r²SCAN predicts that Zr₄RhPt [I422, No. 97] (remark: metallic, and in good metals electrons carry most of the heat) has a ratio of bulk to shear moduli (K/G) of 6.25, a longitudinal acoustic velocity of 4.31 km/s, a transverse speed of sound of 1.56 km/s, a mean sound velocity vm of 1.78 km/s, a Debye temperature TD of 195 K and a lower limit of lattice thermal conductivity of 0.56 W/(m·K).
r²SCAN predicts that calciotantite (CaTa₄O₁₁) has a F_vib(50 K) of 69 meV/atom, a F_vib(100 K) of 68 meV/atom, a F_vib(200 K) of 59 meV/atom, a F_vib(298 K) of 42 meV/atom, a F_vib(600 K) of -43 meV/atom and a F_vib(1000 K) of -212 meV/atom.
r2SCAN+rVV10 predicts that BaGa₂Se₄ (001) [Cccm, No. 66] (terminated by a half layer of Ba, with Se beneath) has a surface formation energy of 0.56 J m⁻².
r²SCAN gives the Sc₃RuC₄/c-BN(001) metal-semiconductor junction an interfacial energy of 2.00 J m⁻².
HSE06 predicts that Ba₂Cd(OH)₆ [P2₁/c, No. 14] has a calculated lowest direct bandgap of 4.90 eV and a calculated Eg (with SOC) of 4.90 eV.
r²SCAN gives stannite Cu₂CdSnSe₄ [I4̄2m, No. 121] an αV/3 at 1000 K of 10.0 10⁻⁶/K and an αV/3 at 1300 K of 10.0 10⁻⁶/K.
r²SCAN predicts that ScMg₂Au [P4mm, No. 99] has a reflectance at a wavelength of 450 nm of 56 %, a reflectance at a wavelength of 550 nm of 58 %, a reflectance at a wavelength of 633 nm of 66 % and a reflectance at a wavelength of 650 nm of 67 %.
r²SCAN gives SrCaZn₂Ga₂ [P3̄m1, No. 164] an E_form of -0.46 eV/atom.
HSE06 gives the (100) surface of CaLa2Se4 [I-42d] (ending in half a plane of Se over 2 Ca, from the bulk band edges) a surface IP of 5.17 eV.
TM predicts that Sr₂Mg₂SiGe [P4mm, No. 99] has a DOS within ~0.4 eV of EF of 0.161 states/eV per atom.
r2SCAN+U+rVV10 predicts that Ni(PF₆)₂ [P1̄, No. 2] has a conduction-band effective mass of 15.00 mₑ.
r²SCAN gives SrZn2As2 [I4/mmm] a B0 of 57 GPa.
PET-OMat-S (machine-learned potential) predicts that Lu₃TlC [Pm3̄m, No. 221] has a polycrystalline longitudinal sound velocity of 4.078 km/s, a vt (polycrystal) of 2.611 km/s and a Debye temperature from elastic constants of 305.5 K.
r²SCAN predicts that Sc₃Te₂S₂ [C2/m, No. 12] (absolute temperature 600 K) (remark: metallic, and in good metals electrons carry most of the heat; the lattice part leaves out scattering by electrons, so may be too high) has a phonon thermal conductivity (κph) of 2.9 W/(m·K), an isotope-pure lattice thermal conductivity (LTC) of 2.9 W/(m·K), a phonon thermal conductivity for a grain size of 100 nm of 2.2 W/(m·K), a phononic thermal diffusivity of 1.7 mm²/s, an isochoric volumetric heat capacity of 1.71 MJ/(m³ K) and a heat-capacity-weighted anharmonic phonon linewidth as a percentage of frequency of 3.1.
r²SCAN gives Ti₅MnFe₆ [Immm, No. 71] a Ti 3d PDOS at EF (states/eV/Ti atom) of 0.42, a Mn 3d PDOS at EF (states/eV/Mn atom) of 0.89 and a Fe 3d PDOS at EF (states/eV/Fe atom) of 0.94.
r2SCAN+U+rVV10 predicts that HgInVCl₆ [C2, No. 5] has a calculated E_gap of 0.62 eV.